{"compound": "SrCa3Ag2Pd2", "space_group": "P-4m2", "method": "DFT (PBEsol)", "cell volume [Å³]": 187.5, "number of formula units Z": 1, "volume per atom [Å³]": 23.44}
{"compound": "WO₂Se", "space_group": "P4/mmm", "method": "PET-OMat-S (machine-learned potential)", "volume of the conventional unit cell [Å³]": 74.65, "number of formula units Z": 1, "volume per atom [Å³]": 18.66}
{"compound": "YSb₃Se₆", "space_group": "P2₁/m", "method": "r²SCAN+rVV10", "conventional cell volume [Å³]": 538.2, "number of formula units Z": 2}
{"compound": "AgCr₂BiCl₈", "space_group": "I422", "method": "r²SCAN+rVV10", "remark": "not the ground state", "unit cell volume (24 atoms) [Å³]": 554.8, "volume per atom [Å³]": 23.12}
{"compound": "PbSrTi₂O₆", "space_group": "Amm2", "method": "DFT (PBE)", "unit cell volume (Z = 2) [Å³]": 254.9, "volume per atom [Å³]": 12.74}
{"compound": "Sc₂Ni₂Al", "space_group": "P4/mbm", "method": "DFT (PBE)", "volume of the conventional unit cell (10 atoms) [Å³]": 161.7}
{"compound": "CaBiTe₂Br", "space_group": "C2/m", "method": "MACE-MPA-0 (machine-learned potential)", "conventional cell volume [Å³]": 771.0, "number of atoms in the cell": 20}
{"compound": "ZnAl₂SnP₄", "space_group": "I4̄2m", "method": "r²SCAN+SOC", "unit-cell volume [Å³]": 344.2, "number of formula units Z": 2}
{"compound": "NbOClBr₂", "space_group": "C2", "method": "r²SCAN+D3(BJ)-ATM", "volume of the conventional unit cell [Å³]": 510.6, "number of atoms in the cell": 20, "volume per atom [Å³]": 25.53}
{"compound": "Cd₂GeSe₄", "space_group": "I4̄", "method": "r²SCAN+rVV10", "unit cell volume (14 atoms) [Å³]": 369.9}
{"compound": "BaPbCl4", "space_group": "P4/mmm", "method": "DFT (PBEsol)", "unit cell volume (6 atoms) [Å³]": 177.3}
{"compound": "BaGa₄", "space_group": "I4/mmm", "method": "DFT (r2SCAN)", "unit cell volume (Z = 2) [Å³]": 223.5, "volume per atom [Å³]": 22.35}
{"compound": "YRu₂Ge₂", "space_group": "I4/mmm", "method": "HISS", "volume of the conventional unit cell [Å³]": 173.4, "number of formula units Z": 2, "volume per atom [Å³]": 17.34}
{"compound": "Ba₂SrZr₂PbO₉", "space_group": "P3̄m1", "method": "MACE-MPA-0 (machine-learned potential)", "unit-cell volume (Z = 1) [Å³]": 232.9}
{"compound": "Mo₃S₂Te₄", "space_group": "P3m1", "method": "r²SCAN+rVV10", "unit cell volume [Å³]": 206.1, "number of atoms in the cell": 9, "volume per atom [Å³]": 22.90}
{"compound": "YNi2Cu", "space_group": "R-3m", "method": "DFT (r2SCAN)", "unit cell volume (hexagonal axes, Z = 3) [Å³]": 191.2, "volume per atom [Å³]": 15.93}
{"compound": "TaNb₂", "space_group": "Cmcm", "method": "DFT (r2SCAN)", "unit cell volume (12 atoms) [Å³]": 216.4}
{"compound": "BaRhAl₂", "space_group": "R3̄m", "method": "DFT (PBEsol)", "unit cell volume (hexagonal axes) [Å³]": 286.1, "number of atoms in the cell": 12}
{"compound": "Pb₂BiI", "space_group": "R3̄m", "method": "PET-MAD-S 1.6 (machine-learned potential)", "unit cell volume (hexagonal axes) [Å³]": 460.0, "number of formula units Z": 3}
{"compound": "KHBr₂", "space_group": "P6₃/mmc", "method": "MACE-MPA-0+D3(BJ) (machine-learned potential)", "conventional cell volume (Z = 2) [Å³]": 282.8}
{"compound": "SiGe", "space_group": "R3̄m", "method": "SevenNet-0 (machine-learned potential)", "volume of the conventional unit cell (hexagonal axes, 12 atoms) [Å³]": 261.7}
{"compound": "Li₂ZnGe", "space_group": "F4̄3m", "method": "DFT (PBE)", "unit-cell volume (16 atoms) [Å³]": 234.6}
{"compound": "Au₅In", "space_group": "P4/mmm", "method": "OFR2", "unit-cell volume (6 atoms) [Å³]": 108.3}
{"compound": "AuCl (gold(I) chloride)", "space_group": "P4₂/ncm", "method": "PET-MAD-S 1.6+D3(BJ) (machine-learned potential)", "cell volume V [Å³]": 198.0, "number of formula units Z": 4, "volume per atom [Å³]": 24.75}